DFT results

Cs2MnSnTe4 in Fddd, #70; MACE-MPA-0 (machine-learned potential); cell volume V (64 atoms): 2848 Å³
Ti2Rh2ZnCu in C2/m, #12; PBEsol; unit-cell volume: 172.2 Å³; number of atoms in the cell: 12; volume per atom: 14.35 Å³
Ti2CuSb3 in P-4m2; r2SCAN; unit cell volume: 118.5 Å³; number of atoms in the cell: 6
PaTiO4 in P2/c, #13; r2SCAN; cell volume V: 143.6 Å³; number of formula units Z: 2
K2TiO3 in Cmcm; r2SCAN+rVV10; volume of the unit cell: 373.0 Å³; number of atoms in the cell: 24
ScMg2CSb in P4/mmm; r2SCAN; unit cell volume: 88.55 Å³; number of formula units Z: 1
titanium (Ti) in Fm-3m, #225; PBE; volume of the unit cell (4 atoms): 69.13 Å³
Sn2MgO3 in P4/nmm, #129; rev-vdW-DF2; unit cell volume: 211.5 Å³; number of atoms in the cell: 12
MgZr3N in Pm-3m, #221; HSE06; conventional cell volume (Z = 1): 91.11 Å³
Ca2MoO5 in C2, #5; r2SCAN; cell volume V: 240.5 Å³; number of atoms in the cell: 16
TaRh2 in Cmmm, #65; HSE06; cell volume V: 176.9 Å³; number of atoms in the cell: 12
Cs2K5O2Br3 in I4/mmm, #139; r2SCAN+rVV10; cell volume: 753.1 Å³; number of atoms in the cell: 24
A-type lutetia in P-3m1, #164; HSE06; conventional cell volume (Z = 1): 63.95 Å³; volume per atom: 12.79 Å³
HfMoZr2Si4 in Pmmm, #47; r2SCAN; unit cell volume (8 atoms): 135.4 Å³
AuGa2AlSb4 in C2/m, #12; MACE-MPA-0 (machine-learned potential); conventional cell volume: 394.6 Å³; number of atoms in the cell: 16
tetragonal potassium azide; r2SCAN; conventional cell volume (Z = 4): 259.8 Å³
CoMnO2 in R-3m; PBE+U; unit cell volume (hexagonal axes): 125.5 Å³; number of atoms in the cell: 12
Cs3RbCaCr3I12 in R-3, #148; r2SCAN+rVV10; cell volume (hexagonal axes): 2356 Å³; number of formula units Z: 3
K2Na2PoSe in P4/nmm; HSE06; unit cell volume (12 atoms): 400.0 Å³
TbPdTl in P-62m; PBE; unit-cell volume (9 atoms): 204.9 Å³
fluorite cadmium fluoride in Fm-3m, #225; LDA; cell volume (Z = 4): 148.1 Å³
YCrMoN4 in P2/m, #10; r2SCAN; volume of the conventional unit cell: 176.8 Å³; number of atoms in the cell: 14; volume per atom: 12.63 Å³
CsIr2Si2 in I4/mmm; r2SCAN+rVV10; volume of the conventional unit cell: 236.5 Å³; number of formula units Z: 2
Rb2SnAs2Se6 in P-3, #147; r2SCAN+rVV10; unit cell volume: 332.9 Å³; number of atoms in the cell: 11; volume per atom: 30.26 Å³
Ba2PdS in R-3m, #166; PBEsol; unit cell volume (hexagonal axes, Z = 3): 391.8 Å³
Zr2Ir6Pt7Al5 in P4/mmm, #123; r2SCAN; unit cell volume (Z = 1): 295.4 Å³
TiSiC2 in P3m1, #156; PET-OMAD-S (machine-learned potential); cell volume (4 atoms): 46.38 Å³
CsSnAs in P6_3mc, #186; optB86b-vdW; cell volume (Z = 2): 213.3 Å³
Mg2GdPt9 in R-3m; MS-B86bl; conventional cell volume (hexagonal axes, 36 atoms): 623.9 Å³; volume per atom: 17.33 Å³
WSeS in Imm2; r2SCAN+D3(BJ); unit-cell volume: 462.8 Å³; number of atoms in the cell: 24
Bi3AsS3Te3 in Pm, #6; LDA; cell volume (10 atoms): 274.2 Å³
Ga4SeS3 in Cm, #8; MACE-MPA-0+D3(BJ) (machine-learned potential); unit cell volume: 365.6 Å³; number of formula units Z: 2